Computed values

Sc4Ta2Al3C3 in C2/c
functional: r2SCAN
convex hull distance ΔE_hull: 60 meV per atom
cohesive energy: 6.10 eV/atom
DOS at the Fermi level: 0.46 per eV per atom
bare Sommerfeld coefficient: 13.0 mJ/(mol K²)
density: 5.62 g cm⁻³
formation energy per atom including spin-orbit coupling: -0.631 eV/atom

Sc3SbSe2 in C2/c
functional: a learned potential, quasi-harmonic to first order, at constant pressure, without any electrons' part, on a structure that the potential relaxed and DFT didn't
molar heat capacity Cp at room temperature using a machine-learning force field: 144.6 J/(mol K)

Ti8In2Sb in C2/m
functional: r2SCAN
convex hull distance ΔE_hull: 33 meV per atom
cohesive energy: 4.34 eV/atom
DOS at the Fermi level: 0.50 per eV per atom
bare Sommerfeld coefficient: 13.0 mJ/(mol K²)
density: 6.06 g cm⁻³
formation energy per atom including spin-orbit coupling: -0.263 eV/atom

La3BeCrS7 in P63
functional: r2SCAN
vibrational entropy at 50 K: 35 J/(mol K)
vibrational entropy at 100 K: 108 J/(mol K)
vibrational entropy at 200 K: 247 J/(mol K)
vibrational entropy at 298 K: 349 J/(mol K)
vibrational entropy at 600 K: 546 J/(mol K)
vibrational entropy at 1000 K: 696 J/(mol K)